Computed values

Q: What does DFT-r2SCAN give for orthorhombic LaScO3?
A: The λ (r2SCAN, electron doping of 0.05 e/atom) is 0.365, the Allen-Dynes logarithmic average frequency ωln for n-type doping of 0.05 carriers per atom, calculated with r2SCAN is 23.3 meV, the Tc (anisotropic, r2SCAN, 0.05 e⁻/atom doping) is 0.6 K and the r2SCAN-calculated critical temperature for superconductivity at an electron doping level of 0.05 per atom is 0.5 K.

Task: estimate the r2SCAN with HSE06 band edges result for the point defect Rb_Bi in RbBiCr4O14 (#14) (remark: further charges may be stable).
Answer: transition level (-2/0) above Ev 1.23 eV and transition level (-2/0) below Ec 2.19 eV

Q: What does r2SCAN+rVV10 give for K2S2 (#189)?
A: The average on-site harmonic force constant for potassium is 38 N/m and the average on-site harmonic force constant for sulfur is 101 N/m.

Q: What does DFT-r2SCAN give for Mg2Pt5ZnSi2 (P4/mbm)?
A: The ε1 at 633 nm is -1.2 and the imaginary part of the dielectric constant at a wavelength of 633 nm is 16.

Task: estimate the DFT-r2SCAN result for Ti5Rh6Pd (Immm).
Answer: interband imaginary permittivity ε″ at 3 eV 30 and interband imaginary permittivity ε″ at 5 eV 11

Q: What does DFT-r2SCAN give for Zr3Pd2ZnAl3 (#189)?
A: The interband imaginary permittivity ε″ at 0.5 eV is 40, the interband imaginary permittivity ε″ at 0.75 eV is 37, the interband imaginary permittivity ε″ at 1 eV is 43, the interband imaginary permittivity ε″ at 1.25 eV is 47, the interband imaginary permittivity ε″ at 1.5 eV is 30 and the interband imaginary permittivity ε″ at 2 eV is 22.

Task: estimate the DFT-r2SCAN result for LaPt2Al9 (I41/amd).
Answer: N(EF) including spin-orbit coupling 0.27 per eV per atom and cohesive energy with SOC 4.48 eV/atom

Q: What does mTASK give for LaSc2LuO6 (#156) (constrained to the LaY2LuO6 lattice)?
A: The theoretical min. direct gap is 4.684 eV.

Task: estimate the r2SCAN+SOC result for Pt2AgZn2 (#127).
Answer: formation energy per atom -0.4 eV/atom

Q: What does MACE-MPA-0 (machine-learned potential) give for TaPd2 (#63) ((001)-plane biaxial strain: -0.8%)?
A: The frequency of the lowest Γ-point optical mode (negative values denote imaginary frequencies) is 39.62 cm^-1.

Task: estimate the DFT-r2SCAN result for Ca3ScMoO6 (#167).
Answer: net magnetic moment μ 0.0 μ_B/atom

Task: estimate the DFT-r2SCAN result for CsCa(NO2)3 (#146).
Answer: E_hull 108 meV/atom, cohesion energy 4.21 eV/atom and volumetric mass density 3.06 g/cc